When B₂FeNi (space group Amm2, #38) is calculated with GGA-PBE, the unit cell volume (Z = 2) is 64.13 Å³ and the volume per atom is 8.016 Å³.
When AgF₆Te (space group Fm3̄m, #225) is calculated with HISS, the unit cell volume (32 atoms) is 662.4 Å³ and the volume per atom is 20.70 Å³.
When In₃O₃Y (space group P3m1, #156) is calculated with r²SCAN, the unit cell volume is 1378 Å³ and the number of formula units Z is 11.
We ran r²SCAN on Ni7Si (space group Fm-3m) and found that its unit cell volume (Z = 4) is 335.7 Å³.
We ran PET-MAD-S 1.6+D3(BJ) (machine-learned potential) on Ag2CdPbS4 (space group I-42m) and found that its unit cell volume is 399.8 Å³ and its number of formula units Z is 2.
We ran r²SCAN on AlCu₃ (space group C2/m, #12) and found that its unit cell volume is 96.49 Å³ and its number of formula units Z is 2.
When InGaSe3 (space group R32) is calculated with MACE-MPA-0 (machine-learned potential), the unit cell volume (hexagonal axes) is 729.6 Å³ and the number of atoms in the cell is 30.
When Al₂CaHfO₆ (space group P4/mmm, #123) is calculated with r²SCAN, the unit cell volume is 96.42 Å³ and the number of formula units Z is 1.
We ran r2SCAN+U on scheelite-type gadolinium chromate(V) and found that its unit cell volume is 290.6 Å³, its number of atoms in the cell is 24 and its volume per atom is 12.11 Å³.
When AgBiO2 (space group R-3m) is calculated with PET-MAD-S 1.6 (machine-learned potential), the unit cell volume (hexagonal axes, 12 atoms) is 220.7 Å³.
We ran SevenNet-0 (machine-learned potential) on Ti3Nb3Ge2Si (space group P-62m) and found that its unit cell volume (9 atoms) is 149.1 Å³.
When NbW5Mo2 (space group I4/mmm) is calculated with r²SCAN, the unit cell volume (Z = 2) is 256.7 Å³ and the volume per atom is 16.05 Å³.